DFT results

triclinic F<sub>6</sub>PdV (P-1); r2SCAN+U shifted to the HSE06 gap; E<sub>onset</sub> (direct absorption, α = 1/μm): 3.26 eV; calculated E<sub>onset</sub> − E<sub>g</sub>: 0.15 eV; E<sub>onset</sub> (direct absorption, α = 10/μm): 3.29 eV; direct contribution to the absorption coefficient at 589 nm: 0.00 per μm; ideal solar cell efficiency for a 0.5 μm thick absorber with direct absorption only: 2.3 %
tetragonal B<sub>2</sub>Cu<sub>2</sub>O<sub>6</sub>Sr (I-42m); r2SCAN shifted to the HSE06 gap; E<sub>onset</sub> (direct absorption, α = 1/μm): 3.98 eV; calculated E<sub>onset</sub> − E<sub>g</sub>: 0.13 eV; E<sub>onset</sub> (direct absorption, α = 10/μm): 3.99 eV; direct contribution to the absorption coefficient at 589 nm: 0.00 per μm; ideal solar cell efficiency for a 0.5 μm thick absorber with direct absorption only: 0.0 %
orthorhombic CaNp<sub>2</sub>O<sub>8</sub>Zn (Cmmm); r2SCAN shifted to the HSE06 gap; E<sub>onset</sub> (direct absorption, α = 1/μm): 4.06 eV; calculated E<sub>onset</sub> − E<sub>g</sub>: 0.84 eV; E<sub>onset</sub> (direct absorption, α = 10/μm): 4.25 eV; direct contribution to the absorption coefficient at 589 nm: 0.00 per μm; ideal solar cell efficiency for a 0.5 μm thick absorber with direct absorption only: 0.4 %
rhombohedral Cl<sub>6</sub>HgK<sub>2</sub>U (R3); r2SCAN+U shifted to the HSE06 gap; E<sub>onset</sub> (direct absorption, α = 1/μm): 3.34 eV; calculated E<sub>onset</sub> − E<sub>g</sub>: 0.41 eV; E<sub>onset</sub> (direct absorption, α = 10/μm): 4.60 eV; direct contribution to the absorption coefficient at 589 nm: 0.00 per μm; ideal solar cell efficiency for a 0.5 μm thick absorber with direct absorption only: 1.4 %
trigonal Al<sub>2</sub>Br<sub>8</sub>LiTl (P-3); r2SCAN shifted to the HSE06 gap + spin-orbit coupling; E<sub>onset</sub> (direct absorption, α = 1/μm): 4.89 eV; calculated E<sub>onset</sub> − E<sub>g</sub>: 0.08 eV; E<sub>onset</sub> (direct absorption, α = 10/μm): 4.90 eV; direct contribution to the absorption coefficient at 589 nm: 0.00 per μm; ideal solar cell efficiency for a 0.5 μm thick absorber with direct absorption only: 0.0 %
monoclinic C<sub>5</sub>H<sub>5</sub>O<sub>2</sub>N<sub>3</sub> (P2<sub>1</sub>/m); r2SCAN+rVV10 shifted to the HSE06 gap; E<sub>onset</sub> (direct absorption, α = 1/μm): 5.35 eV; calculated E<sub>onset</sub> − E<sub>g</sub>: 0.12 eV; E<sub>onset</sub> (direct absorption, α = 10/μm): 5.59 eV; direct contribution to the absorption coefficient at 589 nm: 0.00 per μm; ideal solar cell efficiency for a 0.5 μm thick absorber with direct absorption only: 0.0 %
monoclinic Br<sub>4</sub>GaTl (P2<sub>1</sub>/c); r2SCAN+rVV10 shifted to the HSE06 gap; E<sub>onset</sub> (direct absorption, α = 1/μm): 4.77 eV; calculated E<sub>onset</sub> − E<sub>g</sub>: 0.16 eV; E<sub>onset</sub> (direct absorption, α = 10/μm): 5.06 eV; direct contribution to the absorption coefficient at 589 nm: 0.00 per μm; ideal solar cell efficiency for a 0.5 μm thick absorber with direct absorption only: 0.0 %
NaCaGeBr5 (C2/c); r2SCAN+rVV10 shifted to the HSE06 gap; E<sub>onset</sub> (direct absorption, α = 1/μm): 4.12 eV; calculated E<sub>onset</sub> − E<sub>g</sub>: 0.09 eV; E<sub>onset</sub> (direct absorption, α = 10/μm): 4.25 eV; direct contribution to the absorption coefficient at 589 nm: 0.00 per μm; ideal solar cell efficiency for a 0.5 μm thick absorber with direct absorption only: 0.0 %
C8H10ClN3O (P-1); r2SCAN+rVV10 shifted to the HSE06 gap; E<sub>onset</sub> (direct absorption, α = 1/μm): 3.75 eV; calculated E<sub>onset</sub> − E<sub>g</sub>: 0.06 eV; E<sub>onset</sub> (direct absorption, α = 10/μm): 3.76 eV; direct contribution to the absorption coefficient at 589 nm: 0.00 per μm; ideal solar cell efficiency for a 0.5 μm thick absorber with direct absorption only: 0.4 %
orthorhombic AuRbSe (Cmcm); r2SCAN+rVV10 shifted to the HSE06 gap; E<sub>onset</sub> (direct absorption, α = 1/μm): 3.29 eV; calculated E<sub>onset</sub> − E<sub>g</sub>: 0.63 eV; E<sub>onset</sub> (direct absorption, α = 10/μm): 3.62 eV; direct contribution to the absorption coefficient at 589 nm: 0.00 per μm; ideal solar cell efficiency for a 0.5 μm thick absorber with direct absorption only: 2.4 %
monoclinic H<sub>6</sub>I<sub>2</sub>N<sub>2</sub>Sr (C2/m); r2SCAN+rVV10 shifted to the HSE06 gap; E<sub>onset</sub> (direct absorption, α = 1/μm): 5.02 eV; calculated E<sub>onset</sub> − E<sub>g</sub>: 0.09 eV; E<sub>onset</sub> (direct absorption, α = 10/μm): 5.79 eV; direct contribution to the absorption coefficient at 589 nm: 0.00 per μm; ideal solar cell efficiency for a 0.5 μm thick absorber with direct absorption only: 0.0 %
orthorhombic F<sub>5</sub>KTl<sub>2</sub>Zn (Immm); r2SCAN shifted to the HSE06 gap; E<sub>onset</sub> (direct absorption, α = 1/μm): 4.58 eV; calculated E<sub>onset</sub> − E<sub>g</sub>: 0.14 eV; E<sub>onset</sub> (direct absorption, α = 10/μm): 4.85 eV; direct contribution to the absorption coefficient at 589 nm: 0.00 per μm; ideal solar cell efficiency for a 0.5 μm thick absorber with direct absorption only: 0.0 %
rhombohedral Ga<sub>2</sub>NiO<sub>4</sub> (R3m); r2SCAN+U shifted to the HSE06 gap; E<sub>onset</sub> (direct absorption, α = 1/μm): 3.68 eV; calculated E<sub>onset</sub> − E<sub>g</sub>: 0.84 eV; E<sub>onset</sub> (direct absorption, α = 10/μm): 4.72 eV; direct contribution to the absorption coefficient at 589 nm: 0.00 per μm; ideal solar cell efficiency for a 0.5 μm thick absorber with direct absorption only: 2.2 %
monoclinic Al<sub>2</sub>Ca<sub>4</sub>O<sub>11</sub>Si<sub>2</sub> (C2); r2SCAN shifted to the HSE06 gap; E<sub>onset</sub> (direct absorption, α = 1/μm): 7.05 eV; calculated E<sub>onset</sub> − E<sub>g</sub>: 0.48 eV; E<sub>onset</sub> (direct absorption, α = 10/μm): 7.84 eV; direct contribution to the absorption coefficient at 589 nm: 0.00 per μm; ideal solar cell efficiency for a 0.5 μm thick absorber with direct absorption only: 0.0 %
tetragonal Cs<sub>4</sub>S<sub>4</sub>Ti (P4<sub>2</sub>/nmc); r2SCAN+rVV10 shifted to the HSE06 gap; E<sub>onset</sub> (direct absorption, α = 1/μm): 3.81 eV; calculated E<sub>onset</sub> − E<sub>g</sub>: 0.15 eV; E<sub>onset</sub> (direct absorption, α = 10/μm): 3.88 eV; direct contribution to the absorption coefficient at 589 nm: 0.00 per μm; ideal solar cell efficiency for a 0.5 μm thick absorber with direct absorption only: 0.3 %
monoclinic Br<sub>2</sub>HgO<sub>2</sub>Pb<sub>2</sub> (C2/m); r2SCAN+rVV10 shifted to the HSE06 gap; E<sub>onset</sub> (direct absorption, α = 1/μm): 3.44 eV; calculated E<sub>onset</sub> − E<sub>g</sub>: 0.44 eV; E<sub>onset</sub> (direct absorption, α = 10/μm): 3.97 eV; direct contribution to the absorption coefficient at 589 nm: 0.00 per μm; ideal solar cell efficiency for a 0.5 μm thick absorber with direct absorption only: 1.5 %
Gd(SO4)Cl (P21/c); r2SCAN shifted to the HSE06 gap; E<sub>onset</sub> (direct absorption, α = 1/μm): 6.19 eV; calculated E<sub>onset</sub> − E<sub>g</sub>: 0.15 eV; E<sub>onset</sub> (direct absorption, α = 10/μm): 7.10 eV; direct contribution to the absorption coefficient at 589 nm: 0.00 per μm; ideal solar cell efficiency for a 0.5 μm thick absorber with direct absorption only: 0.0 %
Bi1 Cl8 K1 Zn2 (R-3); r2SCAN+rVV10 shifted to the HSE06 gap; E<sub>onset</sub> (direct absorption, α = 1/μm): 4.66 eV; calculated E<sub>onset</sub> − E<sub>g</sub>: 0.17 eV; E<sub>onset</sub> (direct absorption, α = 10/μm): 4.93 eV; direct contribution to the absorption coefficient at 589 nm: 0.00 per μm; ideal solar cell efficiency for a 0.5 μm thick absorber with direct absorption only: 0.0 %
monoclinic Ba<sub>2</sub>LaO<sub>6</sub>Pa (P2<sub>1</sub>/c); r2SCAN shifted to the HSE06 gap; E<sub>onset</sub> (direct absorption, α = 1/μm): 6.10 eV; calculated E<sub>onset</sub> − E<sub>g</sub>: 0.80 eV; E<sub>onset</sub> (direct absorption, α = 10/μm): 6.43 eV; direct contribution to the absorption coefficient at 589 nm: 0.00 per μm; ideal solar cell efficiency for a 0.5 μm thick absorber with direct absorption only: 0.0 %
triclinic C<sub>7</sub>H<sub>7</sub>N<sub>2</sub>NdO<sub>8</sub> (P-1); r2SCAN+rVV10 shifted to the HSE06 gap (remark: 4f levels left out); E<sub>onset</sub> (direct absorption, α = 1/μm): 4.53 eV; calculated E<sub>onset</sub> − E<sub>g</sub>: 0.11 eV; E<sub>onset</sub> (direct absorption, α = 10/μm): 5.10 eV; direct contribution to the absorption coefficient at 589 nm: 0.00 per μm; ideal solar cell efficiency for a 0.5 μm thick absorber with direct absorption only: 0.0 %
orthorhombic BBaF<sub>10</sub>V (Pnma); r2SCAN shifted to the HSE06 gap; E<sub>onset</sub> (direct absorption, α = 1/μm): 4.91 eV; calculated E<sub>onset</sub> − E<sub>g</sub>: 0.10 eV; E<sub>onset</sub> (direct absorption, α = 10/μm): 5.67 eV; direct contribution to the absorption coefficient at 589 nm: 0.00 per μm; ideal solar cell efficiency for a 0.5 μm thick absorber with direct absorption only: 0.0 %
monoclinic As<sub>2</sub>Ba<sub>3</sub>O<sub>16</sub>P<sub>4</sub> (C2/c); r2SCAN shifted to the HSE06 gap; E<sub>onset</sub> (direct absorption, α = 1/μm): 6.19 eV; calculated E<sub>onset</sub> − E<sub>g</sub>: 0.02 eV; E<sub>onset</sub> (direct absorption, α = 10/μm): 6.48 eV; direct contribution to the absorption coefficient at 589 nm: 0.00 per μm; ideal solar cell efficiency for a 0.5 μm thick absorber with direct absorption only: 0.0 %
KFeCrF6 (C2/c); r2SCAN+U shifted to the HSE06 gap; E<sub>onset</sub> (direct absorption, α = 1/μm): 4.31 eV; calculated E<sub>onset</sub> − E<sub>g</sub>: 0.76 eV; E<sub>onset</sub> (direct absorption, α = 10/μm): 7.86 eV; direct contribution to the absorption coefficient at 589 nm: 0.00 per μm; ideal solar cell efficiency for a 0.5 μm thick absorber with direct absorption only: 0.0 %
monoclinic H<sub>2</sub>MgO<sub>8</sub>S<sub>2</sub> (P2<sub>1</sub>/c); r2SCAN shifted to the HSE06 gap; E<sub>onset</sub> (direct absorption, α = 1/μm): 9.38 eV; calculated E<sub>onset</sub> − E<sub>g</sub>: 1.42 eV; E<sub>onset</sub> (direct absorption, α = 10/μm): 10.07 eV; direct contribution to the absorption coefficient at 589 nm: 0.00 per μm; ideal solar cell efficiency for a 0.5 μm thick absorber with direct absorption only: 0.0 %